Computed values

Within r2SCAN+SOC, electrons in Cu2O (space group Pn-3m) (remark: The undoped crystal's own electrons and holes change the coefficient by 10 μV/K or more up to 10¹⁹ per cm³ at 900 K, and the second set's often at heavier doping and lower temperature too. Those values hang on the gap, and on giving electrons and holes the same relaxation time. r2SCAN usually makes a gap too narrow. HSE06 gives these bands a gap of 1.92 eV) is found to have a Seebeck coefficient S at T = 300 K and doping concentration 1e+18 cm⁻³ of -486 uV/K, a Seebeck coefficient S at T = 300 K and doping concentration 1e+19 cm⁻³ of -290 uV/K, a Seebeck coefficient S at T = 300 K and doping concentration 1e+20 cm⁻³ of -118 uV/K and a Seebeck coefficient S at T = 300 K and doping concentration 1e+21 cm⁻³ of -29 uV/K.